Within AMSET without the carriers' screening of phonons (r2SCAN's bands fitted to HSE06's, with spin-orbit coupling), CdHfN₂ in R3̄m (temperature: 600, bands: hse06, carriers: holes, doping: 19) is found to have a mobility of holes at 600 K by AMSET of 18 cm²/(V s), a mobility of holes at 600 K by AMSET along the second-best axis of 18 cm²/(V s), a share of polar phonons in the pure crystal's scattering of holes at 600 K of 93 %, a rate at which polar phonons scatter holes in the pure crystal at 600 K of 153.6 per ps, a mobility with 10¹⁹ holes per cm³ at 600 K by AMSET of 17 cm²/(V s) and a conductivity with 10¹⁹ holes per cm³ at 600 K by AMSET of 27 S/cm.
Within GGA-PBEsol, LiTiCoGe in F4̄3m is found to have a shear modulus of 98 GPa and a Young's modulus of 243 GPa.
Within r2SCAN with HSE06 band edges, Cu vacancy in CuPdSbS3 in P212121 is found to have a transition level above valence band (0/-1) of 0.03 eV and a transition level below conduction band (0/-1) of 1.32 eV.
Electrons in the conduction band of ZnAu₂F₈ in P2₁/c was studied in r2SCAN + spin-orbit coupling, where its highest power factor over relaxation time (300 K) equals 19 ×10¹⁰ W/(m K² s), its highest power factor over relaxation time (600 K) equals 35 ×10¹⁰ W/(m K² s) and its highest power factor over relaxation time (900 K) equals 41 ×10¹⁰ W/(m K² s).
HfTe in I4₁md was studied in GGA-PBEsol, where its volume equals 23 Å³ per atom.
Eu₃ZnNb₂O₉ in P3̄m1 was studied in r2SCAN meta-GGA, where its nearest neighbours (Nb–O) equals 1.92 Å, its nearest neighbours (Zn–O) equals 2.04 Å and its nearest neighbours (Eu–O) equals 2.82 Å.
Within r2SCAN meta-GGA, Sr₃TeO₄Br₂ in Amm2 is found to have a mean Bader charge (Sr) of 1.61 e, a mean Bader charge (Te) of 2.27 e, a mean Bader charge (Br) of -0.83 e and a mean Bader charge (O) of -1.36 e.
TiAlSb in I4/mmm was studied in r2SCAN meta-GGA, where its band centre from the Fermi level (filled shells, Sb 5p) equals -4.16 eV.
Interstitial O in Y2Si2O7 in P21/m (in the growth that favours it most) was studied in r2SCAN with HSE06 band edges, where its formation energy with Fermi level at valence band top (charge +2) equals 1.59 eV, its formation energy with Fermi level at valence band top (charge +1) equals 1.72 eV, its formation energy with Fermi level at valence band top (charge 0) equals 2.83 eV, its formation energy with Fermi level at valence band top (charge -1) equals 5.27 eV and its formation energy with Fermi level at valence band top (charge -2) equals 7.46 eV.
C₃₈H₂₂ in P2₁/c was studied in HSE06+D3, where its calculated smallest direct gap equals 2.024 eV.
Within HSE06 hybrid DFT, Ga₃O₃N in R3̄m is found to have a calculated band gap of 3.4 eV.
Within HSE06 hybrid DFT, Li2PbF6 in P-31m (remark: doubtful: it includes the strain energy of another functional's geometry) is found to have an energy of formation of -2.5 eV per atom.
A (101) slab of NaHgIn in Pnma was studied in r2SCAN meta-GGA, where its work function equals 3.2 eV.
CaNi₂Si₃ in C2/m was studied in r2SCAN meta-GGA, where its electrons per atom (filled shells, Ni 3d) equals 8.9, its band centre from the Fermi level (filled shells, Ni 3d) equals -2.68 eV, its electrons per atom (filled shells, Si 3p) equals 3.1 and its band centre from the Fermi level (filled shells, Si 3p) equals -4.24 eV.
Within HSE06 hybrid DFT, a (001) slab of monoclinic Li₂TiO₃ (terminated by a half-occupied layer of Li, with 3 O beneath, from the bulk band edges) is found to have a surface electron affinity of 0.3 eV.
Ca₂IrGa in R3m was studied in r2SCAN+rVV10, where its mean Bader basin volume (Ca) equals 24.1 Å³, its mean Bader basin volume (Ir) equals 42.4 Å³ and its mean Bader basin volume (Ga) equals 21.6 Å³.